When hydrogen in an interstitial position (H_i) in AlTi2B6 [P6/mmm, No. 191] is calculated with r²SCAN, the H–host binding energy for a single guest atom is -1.33 eV, the ΔV_rel(H_i) is 2.2 Å^3 and the change in total magnetic moment of the cell on adding one H atom is 0.00 Bohr magnetons.